Calculated properties

cation-ordered wurtzite Zn3WN4, Ta_W defect; a hydrogen-like model (on r2SCAN's band mass) (remark: a hydrogen-like estimate); energy of the defect's acceptor level (E_VBM = 0) 0.12 eV; distance of the deepest charge transition level from the closer band edge 0.12 eV
Ba2SrRuO6 (I4/m); HISS (remark: not the ground state); atomic volume 15.2 Å³/atom
beta-WB (Cmcm), under biaxial strain of +2.4% in the (001) plane; AM05; DOS near EF (about ±0.2 eV) 0.446 states/eV per atom; ⟨vF⟩ 6.334 10⁵ m/s
Pb2Sc6N3S2 (R-3m); r²SCAN; atomic volume 16.6 Å³/atom
InPO4 (Cmmm), sheared by +1.8% between the [010] and [100] axes; GGA-PBEsol; strain energy 0.314 meV/atom; tangential stress 0.591 GPa
BiIn2CrS6 (P21/m); r2SCAN+rVV10; calculated band gap 0.00 eV
Ba2SnO4(001) (I4/mmm)/RuSb2(101) (Pnnm) interface; r2SCAN+rVV10; interface separation energy 0.673 J/m2; shortest film–substrate distance 2.15 angstrom; interface dipole -2.46 eV
HgI2Cl (P1); r2SCAN+rVV10; Hg–Cl nearest-neighbor distance 2.34 angstrom; Hg–I nearest-neighbor distance 2.61 angstrom; I–I nearest-neighbor distance 2.77 angstrom
Cu2HgSiTe2S2 (C2); r²SCAN; Si–S nearest-neighbor distance 2.17 angstrom; Cu–S nearest-neighbor distance 2.30 angstrom; Si–Te nearest-neighbor distance 2.53 angstrom; Hg–S nearest-neighbor distance 2.65 angstrom
YMn8Fe4 (Cm); r²SCAN; energy released on N2 uptake 6.84 eV per molecule; gravimetric N2 uptake in the first step 1.9 %
SrGa2Te4 (I-4); Boltzmann equation in r2SCAN; r2SCAN BTE coherent share of κ_lat at 300 K 11.82 %; r2SCAN Boltzmann-transport lattice thermal conductivity anisotropy (highest/lowest direction) at 300 K 2.04; smallest principal value of the lattice thermal conductivity tensor at 300 K from the Boltzmann transport equation with r²SCAN 0.43 W m⁻¹ K⁻¹; ⟨Γ/ω⟩ (phonon BTE, r2SCAN, 300 K) 2.96 %; isotropic average of the lattice thermal conductivity tensor at 300 K (Boltzmann transport, r2SCAN meta-GGA) 0.73 W m⁻¹ K⁻¹; r2SCAN orientationally averaged lattice thermal conductivity κ_lat for 20 nm grains at 300 K 0.449 W m⁻¹ K⁻¹
C8H16Br2S2Se (C2/c); r2SCAN+rVV10; electron DOS mass mde 2.1 m0; effective density of states at the conduction band edge at 300 K 7.5e+19 per cm³; CB1–CB2 separation 0.24 eV; hole effective mass 10 m0; hole density-of-states effective mass 10 m0; effective density of states for holes at T = 300 K 8.3e+20 per cm³
ZnH2C4O4 (C2/c); r²SCAN; stiffness matrix element C46 1.9 GPa
Cs5SbO (Immm); r2SCAN+rVV10 shifted to the HSE06 gap; long-wavelength refractive index 2.48; optical dielectric constant 6.13; refractive index at a wavelength of 589 nm 2.98; optical anisotropy Δn in the long-wavelength limit 0.055; optical anisotropy Δn (589 nm) 0.493; photon energy hν at the 1 per micron onset of direct absorption 1.33 eV
CrHfCN (Fdd2); HSE; total magnetic moment per atom 0.71 μB per atom
Y2Pd5Sn2 (P4/mmm); r²SCAN; perceptual lightness L* 78; colour parameter a* 6; CIE b* 5; CIE 1976 a,b chroma 8
CuS2O7 (P-1); r²SCAN; calculated band gap 1.44 eV
Mn7Pd9 (I4/mmm), dilute Si impurity; r²SCAN (remark: it replaces Mn; with a chemical potential of -0.88 eV for the replaced atom); dissolution energy from the elemental solute -1.39 eV
Sr6Pd5O15 (C2), N_O defect, Wyckoff position 2b (0, 0.32, 0.5), chemical potentials fixed by the host's decomposition products; r2SCAN with HSE06 band edges; formation energy with the Fermi level at midgap 4.35 eV
ZnHfO3 (R-3c); r²SCAN; formation energy from the elements -2.86 eV per atom
V4InAlC2 (P-6m2); r²SCAN; atomic volume 12.5 Å³/atom
K3FeO4 (Pnma); r2SCAN+U; mean Bader charge on potassium atoms 0.85 e; mean Bader charge on iron atoms 1.80 e; mean Bader charge on oxygen atoms -1.09 e
ordered Ta0.5Nb0.5Co2 (F-43m); r2SCAN + SOC; orbital moment per Ta atom (M ∥ a) -0.030 Bohr magnetons; orbital moment per Co atom (M ∥ a) 0.087 Bohr magnetons
ThSe2(001) (Pnma)/SrCuAs(11-20) (P6_3/mmc) interface; r2SCAN+rVV10; interface separation energy 1.40 J/m2; shortest film–substrate distance 2.44 angstrom; interface dipole 1.69 eV